First-principles data

K₂Bi₂SeS₃ (P1, #1) was studied in r²SCAN+rVV10, where its field gradient Vzz (Se) equals 24.7 ×10²¹ V/m² and its field gradient's asymmetry (Se) equals 0.93.
MnNpO₄(OH)₂ (P-1, #2) was studied in r²SCAN+U, where its electrons per atom (filled shells, O 2p) equals 4.6, its band centre from the valence band top (filled shells, O 2p) equals -3.13 eV, its electrons per atom (filled shells, H 1s) equals 0.3 and its band centre from the valence band top (filled shells, H 1s) equals -6.22 eV.
Within rVV10, Li₂Ga₂S₃Se (C2, #5) is found to have a volume of 21.2 Å³ per atom.
Ca₄RhGe (C2/c, #15) was studied in r²SCAN, where its magnetic moment equals 0.07 μB per atom.
The (120) facet of ZnNi₉O₁₀ (P-1, #2) was studied in r²SCAN, where its surface energy equals 1.10 J/m².
Cd₅HgO₆ (C2/m, #12) (+1.6% biaxial strain parallel to (001)) was studied in optB88-vdW, where its volume equals 13.6 Å³ per atom.
Within r²SCAN, Ta₃W (P2/m, #10) is found to have an electrons per atom (filled shells, Ta 5d) of 4.0, a band centre from the Fermi level (filled shells, Ta 5d) of -1.90 eV, an electrons per atom (filled shells, W 5d) of 5.0 and a band centre from the Fermi level (filled shells, W 5d) of -2.06 eV.
Within r²SCAN with spin–orbit coupling, electrons in CuAl3Se5 (P1) is found to have a highest power factor over relaxation time (300 K) of 8.3 ×10¹⁰ W/(m K² s), a highest power factor over relaxation time (600 K) of 25 ×10¹⁰ W/(m K² s) and a highest power factor over relaxation time (900 K) of 41 ×10¹⁰ W/(m K² s).
Nd₇ThB₄₈ (Pm-3m, #221) was studied in r²SCAN, where its least plasma energy over polarisations equals 5.38 eV, its ratio of the second-greatest to the greatest of the three principal plasma energies equals 1, its share of sunlight that a flat surface absorbs equals 41 %, its transmittance of daylight through a film 200 nm thick equals 7 %, its plasmonic quality −ε1/ε2 at 555 nm equals 0.00 and its reflectance at 555 nm equals 11 %.
ZrTiB₄ (P6/mmm, #191) was studied in r²SCAN, where its elastic constant (C11) equals 622 GPa, its elastic constant (C12) equals 52.3 GPa, its elastic constant (C13) equals 115 GPa, its elastic constant (C33) equals 451 GPa and its elastic constant (C44) equals 259 GPa.
Within r²SCAN, Sc₃As₂P (P-3m1, #164) is found to have a states at the Fermi level of 0.11 per eV per atom.
Within r²SCAN, Bi2(SO4)3 (R-3c) is found to have a formation energy of -1.43 eV per atom. In the lab, Bi2(SO4)3 (phase not stated) shows a formation enthalpy of -608 kcal/mol (298 K).
Within r²SCAN, Pt₉ZnGa₂ (P4/mmm, #123) is found to have a mean interband ε2 from 800 to 2500 nm of 27.
Electrons in Ca3Rh(CN)3 (P63/m) was studied in r²SCAN with spin–orbit coupling (remark: The undoped crystal's own electrons and holes change the coefficient by 10 μV/K or more up to 10¹⁹ per cm³ at 900 K, and the second set's often at heavier doping and lower temperature too. Those values hang on the gap, and on giving electrons and holes the same relaxation time. r2SCAN usually makes a gap too narrow. HSE06 gives these bands a gap of 1.29 eV), where its Seebeck coefficient at 600 K (doping 1e+18 per cm³) equals -558 μV/K, its Seebeck coefficient at 600 K (doping 1e+19 per cm³) equals -365 μV/K, its Seebeck coefficient at 600 K (doping 1e+20 per cm³) equals -180 μV/K and its Seebeck coefficient at 600 K (doping 1e+21 per cm³) equals -54 μV/K.
Within r²SCAN with spin–orbit coupling, Ga5As2PS3 (Pmm2) is found to have a undoped Seebeck coefficient (900 K) of -522 μV/K.
MgPtF₆ (Fm-3m, #225) was studied in r²SCAN, where its bulk modulus equals 84 GPa.
Within r²SCAN+rVV10, Rb₂SrGeBr₆ (P2₁/c, #14) is found to have a mean Bader basin volume (Rb) of 29.0 Å³, a mean Bader basin volume (Sr) of 19.2 Å³, a mean Bader basin volume (Ge) of 17.5 Å³ and a mean Bader basin volume (Br) of 41.8 Å³.
Within r²SCAN+rVV10, C16H13Br4N (P-1) is found to have an electron density of states mass of 6.2 m_e, an effective density of conduction states at 300 K of 3.8e+20 per cm³, a distance to the next conduction band of 0.22 eV, a hole mass of 8.4 m_e, a hole density of states mass of 8.3 m_e and an effective density of valence states at 300 K of 6e+20 per cm³.
La₂GeAt₂ (P-3m1, #164) was studied in r²SCAN with spin–orbit coupling, where its valence spin splitting equals 0.00 meV, its valence spin splitting coefficient α equals 0.00 eV Å, its conduction spin splitting equals 0.00 meV and its conduction spin splitting coefficient α equals 0.00 eV Å.
RhIrZn₄Si₂ (P-6m2, #187) was studied in r²SCAN, where its states at the Fermi level per eV per atom of its element (Rh 4d) equals 0.20, its states at the Fermi level per eV per atom of its element (Ir 5d) equals 0.20, its states at the Fermi level per eV per atom of its element (Zn 3d) equals 0.007 and its states at the Fermi level per eV per atom of its element (Si 3p) equals 0.26.
Li₃BaCrN₃ (R-3, #148) was studied in r²SCAN shifted to the HSE06 gap, where its refractive index at long wavelengths equals 2.77, its electronic permittivity equals 7.68, its refractive index at 589 nm equals 3.03, its birefringence at long wavelengths equals 0.217, its birefringence at 589 nm equals 1.784 and its onset of direct absorption at 1 per μm equals 1.58 eV.
A neutral missing zirconium atom (Va_Zr) in a sheet of ZrVTe₄ (36-atom simulation cell, with respect to the elemental phases) was studied in r²SCAN+rVV10 (remark: doubtful: it includes the strain energy of another functional's geometry), where its formation energy equals 4.68 eV.
The (100) facet of Sr₂In₂O₅ (C2/m, #12) (d_slab = 14.4 Å) was studied in r²SCAN+rVV10, where its surface electron affinity equals 2.31 eV.
Within r²SCAN+rVV10, rock-salt KI is found to have a bulk modulus of 14 GPa. As measured, KI (Fm-3m) has a bulk modulus of 11.7 GPa (rocksalt, 293 K).